Calculated properties

orthorhombic ZnSiN₂, temperature: 300, grain: 20, mass of: Zn, mass: 12.0 | Boltzmann equation in r²SCAN+rVV10, with Zn's mass set to 12 | mean phonon thermal conductivity κph for 20 nm grains at 300 K from the Boltzmann transport equation with r2SCAN force constants and an altered mass for one atomic species: 17.11 W/m·K